Calculated properties

r²SCAN+rVV10 predicts that TlNi2Ti4 (I4/mmm, tetragonal) has a total spin moment of 0.00 μB per formula unit.

DFT-PBE predicts that Ta2Y (Fd-3m, cubic) has a total spin moment of 0.00 μB per formula unit.

DFT-r2SCAN gives SrPdF6 (R-3) a total spin moment of 0.00 μB per formula unit.

DFT-r2SCAN predicts that GaFe2 (P-3m1, trigonal) has a total spin moment of 4.99 μB per formula unit.